Calculated properties

MgCu2SiSe4 in I-42m by r²SCAN+rVV10 → unit cell volume 346.6 Å³, number of formula units Z 2
LaYAl2 in P4/mmm by r²SCAN+rVV10 → unit cell volume 101.0 Å³, number of formula units Z 1, volume per atom 25.25 Å³
D88 Zr5Si3 by r2SCAN meta-GGA → unit cell volume 308.6 Å³, number of formula units Z 2
BaZn2P2 in I4/mmm by BLYP → unit cell volume 230.2 Å³, number of atoms in the cell 10
CdZnCl4 in Pc by r²SCAN+rVV10 → unit cell volume 300.4 Å³, number of atoms in the cell 12
BaMn2As2 in I4/mmm by vdW-DF3-opt2 → unit cell volume (Z = 2) 215.5 Å³
Hf6Te3Se in Amm2 by SCAN+rVV10 → unit cell volume 477.0 Å³, number of formula units Z 2
Ti2W2AgCu5 in P4mm by r2SCAN meta-GGA → unit cell volume (10 atoms) 141.5 Å³
LiCuHgHfO4 in P2/c by r2SCAN meta-GGA → unit cell volume (Z = 2) 212.3 Å³, volume per atom 13.27 Å³
CuPN2 in I-42d by PBEsol+D3 → unit cell volume (Z = 4) 151.4 Å³
Tl2In2Te3 in R-3m by r2SCAN meta-GGA → unit cell volume (hexagonal axes, 21 atoms) 786.7 Å³, volume per atom 37.46 Å³
S in P3121 by PBE+D3(BJ) → unit cell volume (3 atoms) 69.96 Å³
Au10InSn in C2/m by HSE06 hybrid DFT → unit cell volume 438.4 Å³, number of atoms in the cell 24
VS3 in P-1 by r²SCAN+D3(BJ) → unit cell volume 141.1 Å³, number of formula units Z 2
calcite-type InBO3 by DFT (PBEsol) → unit cell volume (hexagonal axes, Z = 6) 314.8 Å³
Cs2SCl4Br2 in I4/mmm by PET-OMat-S (machine-learned potential) → unit cell volume (18 atoms) 613.8 Å³
InAs in P42/mnm by r²SCAN+rVV10 → unit cell volume 237.1 Å³, number of formula units Z 4
K2ZrBr5I in I4mm by DFT (PBEsol) → unit cell volume (Z = 2) 619.4 Å³, volume per atom 34.41 Å³
Ag3AuSe2 in Cmme by HSE06 hybrid DFT → unit cell volume (Z = 4) 666.2 Å³, volume per atom 27.76 Å³
Na3As-type Na3P by r2SCAN meta-GGA → unit cell volume (8 atoms) 183.6 Å³
SrB2O(OH)6·2H2O in P-1 by r²SCAN+rVV10 → unit cell volume (44 atoms) 361.7 Å³, volume per atom 8.220 Å³
SrCaPtCuAl4 in Pm by HSE06 hybrid DFT → unit cell volume 167.0 Å³, number of atoms in the cell 8
D019 YAl3 in P63/mmc by r2SCAN meta-GGA → unit cell volume (Z = 2) 157.0 Å³
AgHfO(AsO4) in C2/c by r2SCAN meta-GGA → unit cell volume (Z = 4) 441.9 Å³, volume per atom 13.81 Å³